α-SnO [P4/nmm], sheet, 1 layer
functional: PBE+D3(BJ)
cleavage energy: 0.55 J/m²

ordered Sb$_2$Se$_{1.5}$Te$_{1.5}$ [#8], two-dimensional crystal, 2 layers
functional: r2SCAN+D3(BJ)
cleavage energy: 0.33 J/m²

ScGaS3 [P3m1], sheet, 1 layer
functional: PET-OMAD-S+D3(BJ) (machine-learned potential)
cleavage energy: 0.67 J/m²

TiSSe [#156], two-dimensional crystal, 3 layers
functional: PBE+D3(BJ)
cleavage energy: 0.56 J/m²

BiSbTe$_3$ [#11], two-dimensional crystal, 2 layers
functional: DFT-LDA
cleavage energy: 0.29 J/m²

MoSeTe [#8], two-dimensional crystal, 1 layer
functional: PBE+D3(BJ)
cleavage energy: 0.62 J/m²

GaTeCl [Pnnm], sheet, 1 layer
functional: PBE+D3(BJ)
cleavage energy: 0.26 J/m²

Sn$_3$S$_2$Se$_4$ [#12], two-dimensional crystal, 2 layers
functional: PBE+D3(BJ)
cleavage energy: 0.35 J/m²

ordered In$_{0.5}$Ga$_{0.5}$S [#160], two-dimensional crystal, 4 layers
functional: PBE+D3(BJ)
cleavage energy: 0.32 J/m²

Hf$_3$S$_4$Se$_2$ [#12], two-dimensional crystal, 1 layer
functional: PBE+D3(BJ)
cleavage energy: 0.40 J/m²

NbNBr [#156], two-dimensional crystal, 3 layers
functional: PBE+D3(BJ)
cleavage energy: 0.54 J/m²

ZrPtS$_2$Se$_2$ [#6], two-dimensional crystal, 2 layers
functional: PBE+D3(BJ)
cleavage energy: 0.52 J/m²

Ni$_2$SbPS$_6$ [#157], two-dimensional crystal, 2 layers
functional: rev-vdW-DF2
cleavage energy: 0.40 J/m²

SnSb$_2$Se$_2$Te$_2$ [#160], two-dimensional crystal, 2 layers
functional: DFT-LDA
cleavage energy: 0.43 J/m²

LiBiCl$_4$ [#12], two-dimensional crystal, 1 layer
functional: PET-OMAD-S+D3(BJ) (machine-learned potential)
cleavage energy: 0.27 J/m²

TaWS4 [Cm], sheet, 2 layers
functional: PBE+D3(BJ)
cleavage energy: 0.62 J/m²